Calculated properties

According to DFT (r2SCAN), TlAu₂Sb [P4/mmm] has a unit cell volume of 95.84 Å³ and a number of atoms in the cell of 4.

According to r2SCAN+SOC, Li₃Zn [P4/mmm] has a volume of the unit cell of 69.23 Å³ and a number of atoms in the cell of 4.

According to DFT (PBE), LiNiCdIn [F4̄3m] has a unit cell volume (16 atoms) of 260.1 Å³ and a volume per atom of 16.26 Å³.

At the PET-OMAD-S (machine-learned potential) level, Sr₄Cu₆AlGa [Fmm2] shows a unit cell volume of 1074 Å³ and a number of formula units Z of 4.

According to DFT (r2SCAN), Na₂CdGe [Cmcm] has a unit cell volume (Z = 4) of 405.6 Å³ and a volume per atom of 25.35 Å³.

According to DFT (PBEsol), Hf₂PdZn [Fm3̄m] has a unit cell volume (16 atoms) of 281.4 Å³.

At the DFT (PBEsol) level, Pt₂Cu₂Zn [R3̄m] shows a cell volume (hexagonal axes) of 201.1 Å³ and a number of atoms in the cell of 15.

At the DFT (PBEsol) level, Pt2Ni2GeSi3 [Pm] shows a cell volume V of 109.9 Å³ and a number of atoms in the cell of 8.

According to DFT (r2SCAN), MgCdInAsSe₂ [P3m1] has a unit cell volume (6 atoms) of 167.6 Å³.

At the PET-MAD-S 1.6+D3(BJ) (machine-learned potential) level, CdZnAsI [P3m1] shows a unit cell volume of 115.4 Å³ and a number of atoms in the cell of 4.

At the DFT (PBE) level, NaLiNb2O6 [R3] shows a volume of the conventional unit cell (hexagonal axes) of 358.5 Å³ and a number of formula units Z of 3.

According to r2SCAN+rVV10, HfZrSe₂Te₂ [P3m1] has a cell volume of 169.3 Å³ and a number of formula units Z of 1.

At the DFT (r2SCAN) level, Mg₂RuH₆ [Fm3̄m] shows a volume of the conventional unit cell of 288.4 Å³, a number of formula units Z of 4 and a volume per atom of 8.010 Å³.

According to DFT (r2SCAN), ScTi₄N₆ [Cmcm] has a cell volume V of 443.1 Å³, a number of formula units Z of 4 and a volume per atom of 10.07 Å³.

At the DFT (r2SCAN) level, Pb₄STe₃ [R3̄m] shows a volume of the conventional unit cell (hexagonal axes) of 782.9 Å³ and a number of formula units Z of 3.

According to r2SCAN+rVV10, CaBi₂ [Cmcm] has a unit-cell volume of 366.6 Å³ and a number of atoms in the cell of 12.

According to DFT (r2SCAN), K₂ScPb₆ [P3̄m1] has a volume of the conventional unit cell (9 atoms) of 295.7 Å³ and a volume per atom of 32.86 Å³.

According to DFT (r2SCAN), RbK3Pt2C4 [P63mc] has a cell volume of 485.2 Å³ and a number of atoms in the cell of 20.

According to DFT (r2SCAN), CrTiTaS₂ [I4mm] has a cell volume V of 164.5 Å³ and a number of atoms in the cell of 10.

At the r2SCAN+U level, SrMn₄O₅ [C2/c] shows a unit cell volume (40 atoms) of 588.0 Å³.

According to DFT (r2SCAN), Ta₃MoGa₂C₂ [P3m1] has a cell volume (8 atoms) of 111.6 Å³.

According to DFT (PBEsol), Ag₃In₄Sb [Pm] has a conventional cell volume of 179.3 Å³, a number of atoms in the cell of 8 and a volume per atom of 22.41 Å³.

According to hybrid DFT (HSE06), Ba₂AlAsO₆ [Fm3̄m] has a unit cell volume of 467.0 Å³ and a number of formula units Z of 4.

According to DFT (LDA), InAlP2 [P-4m2] has a conventional cell volume of 178.6 Å³ and a number of formula units Z of 2.